Computed values

Compound & Space group & Functional & Result \\
\hline
Hf₂ON₂ & C2/m & r²SCAN & field gradient Vzz (O) -1.68 ×10²¹ V/m²; field gradient's asymmetry (O) 0.55; quadrupole coupling size (O) 1.04 MHz; highest NQR line (O) 0.296 MHz \\
HgGa₂Te₃Se & P1 & r²SCAN+rVV10 & field gradient Vzz (Se) -18.1 ×10²¹ V/m²; field gradient's asymmetry (Se) 0.58 \\
Pd6Zn5As & Immm & r²SCAN & field gradient Vzz (As) 1.97 ×10²¹ V/m²; field gradient's asymmetry (As) 0.72; quadrupole coupling size (As) 14.8 MHz; highest NQR line (As) 8.01 MHz \\
Pd₇SnSb₂As₂ & I4/mmm & r²SCAN & field gradient Vzz (As) -10.0 ×10²¹ V/m²; field gradient's asymmetry (As) 0.00; quadrupole coupling size (As) 75.5 MHz; highest NQR line (As) 37.7 MHz \\
MgAg₂Ga & P6₃/mmc & r²SCAN & field gradient Vzz (Ga) 11.4 ×10²¹ V/m²; field gradient's asymmetry (Ga) 0.00; quadrupole coupling size (Ga) 47.0 MHz; highest NQR line (Ga) 23.5 MHz \\
LaCu₁₀In & Pmmm & r²SCAN & field gradient Vzz (La) 7.63 ×10²¹ V/m²; field gradient's asymmetry (La) 0.06; quadrupole coupling size (La) 38.0 MHz; highest NQR line (La) 8.14 MHz; field gradient Vzz (In) 12.3 ×10²¹ V/m²; field gradient's asymmetry (In) 0.14 \\
La2NiRhGe4 & Amm2 & r²SCAN & field gradient Vzz (Ni) -2.06 ×10²¹ V/m²; field gradient's asymmetry (Ni) 0.93; quadrupole coupling size (Ni) 8.07 MHz; highest NQR line (Ni) 4.58 MHz; field gradient Vzz (Rh) -2.56 ×10²¹ V/m²; field gradient's asymmetry (Rh) 0.32 \\
RbCaUI₆ & P3̄1c & r²SCAN+U & field gradient Vzz (Rb) -0.48 ×10²¹ V/m²; field gradient's asymmetry (Rb) 0.00; quadrupole coupling size (Rb) 1.55 MHz; highest NQR line (Rb) 0.773 MHz; field gradient Vzz (Ca) -0.151 ×10²¹ V/m²; field gradient's asymmetry (Ca) 0.00 \\
Cs7SbH2Br2 & Imm2 & r²SCAN+rVV10 & field gradient Vzz (Sb) 3.06 ×10²¹ V/m²; field gradient's asymmetry (Sb) 0.19; quadrupole coupling size (Sb) 40.2 MHz; highest NQR line (Sb) 12.0 MHz; field gradient Vzz (H) 0.094 ×10²¹ V/m²; field gradient's asymmetry (H) 0.25 \\
La2Ga3Al3 & P-6m2 & r²SCAN & field gradient Vzz (Ga) -1.24 ×10²¹ V/m²; field gradient's asymmetry (Ga) 0.67; quadrupole coupling size (Ga) 5.12 MHz; highest NQR line (Ga) 2.74 MHz; field gradient Vzz (Al) -0.91 ×10²¹ V/m²; field gradient's asymmetry (Al) 0.49 \\
Cr₂CoNi & Pmmm & r²SCAN & field gradient Vzz (Cr) -1.40 ×10²¹ V/m²; field gradient's asymmetry (Cr) 0.08; quadrupole coupling size (Cr) 5.07 MHz; highest NQR line (Cr) 2.54 MHz; field gradient Vzz (Co) 1.46 ×10²¹ V/m²; field gradient's asymmetry (Co) 0.24 \\
YScAu₂Si₂ & P3m1 & r²SCAN & field gradient Vzz (Y) -0.23 ×10²¹ V/m²; field gradient's asymmetry (Y) 0.00; field gradient Vzz (Sc) 0.15 ×10²¹ V/m²; field gradient's asymmetry (Sc) 0.00; quadrupole coupling size (Sc) 0.822 MHz; highest NQR line (Sc) 0.176 MHz \\